First-principles data

When orthorhombic MnAl<sub>6</sub>(110) (terminated by Al over 2 Al) is calculated with r2SCAN, the electron work function is 4.25 eV.

When the (0001) surface of Ti2FeNiSb2 [R3m] (ending in Ti over Fe) is calculated with r2SCAN, the electron work function is 3.50 eV.

When a (100)-oriented film of Sc<sub>4</sub>Ga<sub>2</sub>O (film thickness ~8 Å, plane indexed on the ordered lattice, Al replacing the outermost Sc atoms) is calculated with HISS, the electron work function is 3.73 eV.

When the (010) surface of MgZr3Pt2PdIn2 [Amm2] (19.6 Å film) is calculated with v2-sregTM, the electron work function is 4.14 eV.

When U<sub>2</sub>Ti(11-20) [P6/mmm] is calculated with r2SCAN, the electron work function is 3.75 eV.

We ran r2SCAN on UB<sub>2</sub>(10-10) [P6/mmm] and found that its electron work function is 2.64 eV. Measurements on UB2 (P6/mmm) find a work function of 3.3 eV (thermionic emission).

When the (010) surface of Zr2Ni7 [C2/m] (ending in 2 Ni over 2 Ni and 2 Ni) is calculated with r2SCAN, the electron work function is 4.79 eV.

We ran r2SCAN on Nb<sub>6</sub>InSb(110) [Pm-3] (terminated by half a plane of InSb over 2 Nb) and found that its electron work function is 4.23 eV.

When Ba<sub>2</sub>Ti<sub>2</sub>O<sub>5</sub>(101) [P4/mmm] is calculated with r2SCAN, the electron work function is 2.42 eV.

When the (0001) surface of LaCrGe3 [P63/mmc] (ending in half a plane of Cr over LaGe3 and Cr) is calculated with r2SCAN, the electron work function is 3.75 eV.

When the (010) surface of η-AuSn4 [Ccce] (11.7 Å film) is calculated with r²SCAN+D3(BJ)+SOC, the electron work function is 4.11 eV.

We ran r²SCAN+rVV10 on the (001) surface of Y5AgTe4 [I4/m] (ending in Y5AgTe4 over Y5AgTe4) and found that its electron work function is 3.20 eV.

We ran r2SCAN on Ca<sub>6</sub>MgAl(001) [I4/mmm] (terminated by 2 Ca over MgAl) and found that its electron work function is 2.90 eV.

When BaZn<sub>2</sub>AsSb(100) [P4/nmm] (thickness t = 9.7 Å) is calculated with r²SCAN+SOC, the electron work function is 3.42 eV.

We ran r2SCAN on the (121) surface of SrAu2O4 [I41/a] (ending in Au over O) and found that its electron work function is 5.67 eV.

We ran r²SCAN+SOC on a neutral tantalum vacancy defect (VTa) in a sheet of TaNbAgS<sub>4</sub> (supercell size: 28 atoms) (remark: doubtful) and found that its electron work function is 5.98 eV.

We ran r2SCAN on Ti<sub>2</sub>CdN(10-10) [P6<sub>3</sub>/mmc] and found that its electron work function is 3.98 eV.

When the (100) surface of Ni5Os2 [C2/c] (no spin) is calculated with r2SCAN, the electron work function is 4.69 eV.

We ran r2SCAN on the (210) surface of cubic perovskite SrFeO3 [Pm-3m] and found that its electron work function is 4.15 eV.

When Zr<sub>3</sub>Si<sub>2</sub>(211) [P4/mbm] is calculated with r2SCAN, the electron work function is 3.69 eV.

When the (100) surface of ScRhZn4 [F-43m] (ending in half a plane of Rh over 2 Zn) is calculated with r2SCAN, the electron work function is 4.60 eV.

When the (11-26) surface of Zr2Ti3Os [R-3m] is calculated with r2SCAN, the electron work function is 3.55 eV.

We ran r2SCAN on the (101) surface of Fe6CoSi [P4/mmm] (ending in half a plane of Fe over CoSi) and found that its electron work function is 4.32 eV.

When Y<sub>2</sub>MgCu<sub>2</sub>(201) [P4/mbm] (terminated by Cu over Y) is calculated with r2SCAN, the electron work function is 3.42 eV.

When MgCdSi<sub>2</sub>P<sub>4</sub>(101) [I-4] (terminated by half a plane of Cd over P) is calculated with r2SCAN, the electron work function is 4.97 eV.

When GaAlAsSb(010) [Cm] (thickness t = 5.3 Å) is calculated with HSE03, the electron work function is 4.40 eV.

When CoNi<sub>3</sub>Si<sub>4</sub>(100) [P2<sub>1</sub>/m] (terminated by Si over 2 Ni) is calculated with r2SCAN, the electron work function is 4.94 eV.

When PtIn<sub>4</sub>(101) [P4/nbm] (thickness t = 6.4 Å) is calculated with v2-sregTM, the electron work function is 4.17 eV.

We ran r2SCAN on the (3-1-21) surface of LiMg8Au6 [R-3] and found that its electron work function is 3.54 eV.

We ran r2SCAN on Ba<sub>3</sub>Cu<sub>2</sub>Ag<sub>4</sub>(001) [C2/m] (terminated by Ag over Ba) and found that its electron work function is 2.71 eV.

When Ni<sub>2</sub>TiSn(001) [P4/mmm] (spin polarization neglected) is calculated with r2SCAN, the electron work function is 4.68 eV.

When Nb<sub>6</sub>SbTe(100) [Pm-3] (terminated by Nb over Nb<sub>2</sub>Sb) is calculated with r2SCAN, the electron work function is 3.68 eV.